First-principles data

GaPSiSe (space group P3m1) by PBEsol on HSE06 bands + spin-orbit coupling → mean mobility of electrons over crystal directions at 300 K 93.44 cm²/Vs, electron mobility (⊥ c, 300 K) 120.4 cm²/Vs, mobility of electrons parallel to the c axis at T = 300 K 39.58 cm²/Vs, isotropically averaged hole mobility (T = 300 K) 158.5 cm²/Vs, in-plane (ab) hole mobility at 300 K 57.50 cm²/Vs, hole drift mobility μp (∥ c, T = 300 K) 360.4 cm²/Vs